DFT results

crystal	space group	theory	remark	result
potassium copper gold chloride K$_{2}$CuAuCl$_{6}$	P2$_{1}$	r²SCAN+rVV10	-	magnetic moment per formula unit 0.00 μB
barium iridium oxide Ba$_{7}$Ir$_{2}$O$_{13}$	C2	r2SCAN	-	net magnetic moment 0.00 μB per formula unit
strontium cerium iodide SrCeI$_{4}$	C2/c	HSE06	other calculations of this phase find no net moment	magnetic moment 1.00 μB per formula unit
C$_{2}$HfN$_{5}$Sc	P$\bar{1}$	r²SCAN+rVV10	-	magnetic moment 0.00 μB/formula unit
GeLi$_{3}$Mn$_{2}$P	P4mm	PBE	-	total magnetic moment per formula unit 0.00 μB
Ti-Rh-Cu compound Ti$_{2}$Rh$_{3}$Cu	P$\bar{3}$m1	r2SCAN	-	magnetic moment per formula unit 0.00 μB
CuFSrTe	P4/nmm	r²SCAN+rVV10	-	magnetic moment per formula unit 0.00 μB
pyrochlore-type O$_{7}$Sc$_{2}$Si$_{2}$	-	r²SCAN+rVV10	-	net moment per formula unit 0.00 μB
I$_{2}$P$_{4}$S$_{5}$	P1	r²SCAN+rVV10	-	magnetic moment 0.00 μB/formula unit
H$_{3}$ILi$_{2}$O$_{6}$	P2$_{1}$/m	r²SCAN+rVV10	-	total spin moment 0.00 μB per formula unit
Gd-Pa-Pt compound GdPaPt$_{2}$	P2$_{1}$/m	r2SCAN	-	total magnetic moment per formula unit 0.00 μB
Cd-Pr compound Cd$_{3}$Pr	Fm$\bar{3}$m	PBE	not the ground state	total magnetic moment 2.41 μB per formula unit
zinc platinum oxide Zn$_{2}$Pt$_{3}$O$_{8}$	C2/m	r²SCAN+U	-	magnetic moment 0.00 μB per formula unit
WCu3As4	P-6m2	r²SCAN+rVV10	-	magnetic moment 0.00 μB per formula unit
CsLaMgTe₃	Cmcm, orthorhombic	r2SCAN	-	total magnetic moment per formula unit 0.00 μB
strontium protactinium plutonium nitride Sr$_{3}$PaPu$_{2}$N$_{6}$	C2/m	r2SCAN	-	magnetic moment per formula unit 9.0 μB
Ni-Ir compound Ni$_{2}$Ir	Pnma	r2SCAN	-	magnetic moment 2.39 μB per formula unit
K-Hg compound KHg	Pm$\bar{3}$m	r²SCAN+rVV10	-	net magnetic moment per f.u. 0.00 Bohr magnetons
VHf2Se6	P-3m1	HSE06	another spin order may be lower	net magnetic moment per f.u. 1.00 Bohr magnetons
SrCoN	Cmcm	HSE06	-	net moment per formula unit 0.00 μB
nickel tantalum sulfide NiTa$_{3}$S$_{6}$	Cm	r²SCANh	-	magnetic moment 1.83 μB/formula unit
Co-Ni compound CoNi	R$\bar{3}$m	PBEsol	-	total magnetic moment 2.24 μB per formula unit
titanium tantalum selenide TiTaSe	P4/nmm	optB86b-vdW	-	total magnetic moment 0.00 μB/formula unit
Cs2MnCl4	I4/mmm	r²SCAN+U+rVV10	-	magnetic moment 0.00 μB/formula unit
zinc tantalum selenide Zn$_{3}$Ta$_{2}$Se$_{3}$	Pmc2$_{1}$	r2SCAN	-	total magnetic moment 0.00 μB per formula unit
LiYUSe4	Imma	r²SCAN+rVV10	-	magnetic moment 0.00 μB per formula unit
silver zinc gallium telluride AgZn$_{2}$GaTe$_{4}$	I$\bar{4}$2m	r2SCAN	-	total magnetic moment 0.00 μB per formula unit
sodium silver antimonide Na$_{2}$AgSb	Cmcm	r²SCAN+rVV10	-	net magnetic moment 0.00 μB per formula unit
Sr3AlGe2	C2/m	r2SCAN	-	magnetic moment 0.00 μB per formula unit
samarium tantalum oxide Sm$_{3}$TaO$_{7}$	Ama2	PBEsol	4f moments left out	magnetic moment 0.00 μB per formula unit
GeLi$_{2}$O$_{5}$Ti	Pmn2$_{1}$	r2SCAN	-	net moment 0.00 μB/formula unit
lithium platinum rhodium oxide LiPtRhO$_{4}$	P2$_{1}$/m	r2SCAN	-	net moment 0.00 μB/formula unit